Computed values

GeNO2 [Pm], neutral N vacancy (site 1 of 2), 32-atom cell by M06-SX (remark: doubtful: differences from other cells or methods may come from unequal k-meshes, smearings or other settings) -> highest spin magnetic moment among all atomic sites 2.030 Bohr magnetons
K3LaTb2S6 [C2/m, no. 12] by CAM-B3LYP -> highest spin magnetic moment among all atomic sites 5.895 Bohr magnetons
Cu2MnSn [Fm-3m, no. 225], two-up, two-down spin sequence by DFT-PBEsol -> highest spin magnetic moment among all atomic sites 3.491 Bohr magnetons, DOS within ~0.4 eV of EF 0.485 states/eV per atom; vs observed: Cu2MnSn (Heusler, Fm-3m): ordered moment 4.1 μB (for Mn)
Na2MnSnS4 [I-4, no. 82] by DFT-PBEsol (remark: doubtful: it relaxed to a cell whose proportions differ from the given one's by over 8%) -> highest spin magnetic moment among all atomic sites 4.037 Bohr magnetons
CdCrRh4Ga2 [P4/mmm, no. 123] by DFT (LDA) -> highest spin magnetic moment among all atomic sites 2.461 Bohr magnetons
BiTl2FeO6 [P1, no. 1], moments aligned in the same direction by DFT (r2SCAN) -> highest spin magnetic moment among all atomic sites 3.885 Bohr magnetons
Fe7GaN2 [Fm-3m, no. 225], neutral missing N atom, 40-atom supercell by hybrid DFT (HSE06) -> highest spin magnetic moment among all atomic sites 3.131 Bohr magnetons
MgVO3 [Cmcm, no. 63], -3% [001] uniaxial strain by DFT-PBEsol -> highest spin magnetic moment among all atomic sites 0.752 Bohr magnetons, strain energy per atom 7.659 meV atom⁻¹, uniaxial stress (+ tensile, − compressive) -5.903 GPa
Y2NiGe, (010) film, about 8 Å thick (on the ordered crystal's own axes), with Fe for the outermost Ni by hybrid DFT (HSE06) -> highest spin magnetic moment among all atomic sites 2.790 Bohr magnetons
BaMnWO6 [P312, no. 149], +2% [11-20] uniaxial strain by DFT-PBEsol -> highest spin magnetic moment among all atomic sites 2.526 Bohr magnetons, strain energy per atom 2.347 meV atom⁻¹, uniaxial stress (+ tensile, − compressive) 2.687 GPa
BaH4O2I2 [C2/c, no. 15], S atom occupying an I lattice site, sublattice concentration 1/8 by DFT (r2SCAN) (remark: doubtful: the result may have an error that comes from the set-up or the analysis) -> highest spin magnetic moment among all atomic sites 0.569 Bohr magnetons
NiLi2Mn2O6 [R3, no. 146] by DFT (r2SCAN) -> highest spin magnetic moment among all atomic sites 2.811 Bohr magnetons
CrGaSe3 [Cc] by DFT (LDA) -> highest spin magnetic moment among all atomic sites 3.315 Bohr magnetons
NaLaVO4 [P4/nmm, no. 129], -0.75% [001] uniaxial strain by HSE12 (remark: not the ground state) -> highest spin magnetic moment among all atomic sites 0.774 Bohr magnetons, strain energy per atom 0.194 meV atom⁻¹, uniaxial stress (+ tensile, − compressive) -0.666 GPa
La6IrO12 [R-3], +3% biaxial strain in the (0001) plane, other dimensions held by DFT-PBEsol -> highest spin magnetic moment among all atomic sites 1.541 Bohr magnetons, median photon energy of the optical transitions 5.914 eV, strain energy per atom 23.47 meV atom⁻¹, average in-plane normal stress (+ tensile, − compressive) 7.699 GPa
V3ReS6Se2 [Imm2, no. 44] by mBEEF -> highest spin magnetic moment among all atomic sites 1.224 Bohr magnetons
rutile MoO2 [P4_2/mnm, no. 136] by hybrid DFT (HSE06) (remark: doubtful: differences from other cells or methods may come from unequal k-meshes, smearings or other settings) -> highest spin magnetic moment among all atomic sites 1.354 Bohr magnetons
Sc2MnAuC [P4/mmm, no. 123] by SOGGA (remark: not the ground state; doubtful) -> highest spin magnetic moment among all atomic sites 1.478 Bohr magnetons, magnetocrystalline anisotropy energy (MAE, easy axis positive) -0.120 meV atom⁻¹, magnetocrystalline anisotropy energy density (positive for an easy axis) -1.277 MJ/m³
Cs2LiFeCl6 [Fm-3m, no. 225] by PBEsol+SOC (remark: not the ground state) -> highest spin magnetic moment among all atomic sites 3.854 Bohr magnetons, maximum absolute local orbital moment 0.036 Bohr magnetons
MgO2 [Pa-3, no. 205], As atom occupying a Mg lattice site, sublattice concentration 1/16 by DFT (r2SCAN) (remark: doubtful: the cell's symmetry or starting geometry may have kept it from a lower structure) -> highest spin magnetic moment among all atomic sites 0.068 Bohr magnetons
Rb2AgCrI6 [P-3m1, no. 164], ferromagnetic by LAK -> highest spin magnetic moment among all atomic sites 3.193 Bohr magnetons
TiCoNiAl [F-43m, no. 216] by hybrid DFT (HSE06) (remark: doubtful) -> highest spin magnetic moment among all atomic sites 1.607 Bohr magnetons
MgMn2O8, W substituting for Mn in a sheet, 1 in 6 by r2SCAN+rVV10 (remark: doubtful: the run may have ended in a false, metastable or unconverged electronic or spin state) -> highest spin magnetic moment among all atomic sites 0.436 Bohr magnetons
Sn2MnTe4 [C2/m], spins up-up-down by N12-SX -> highest spin magnetic moment among all atomic sites 3.828 Bohr magnetons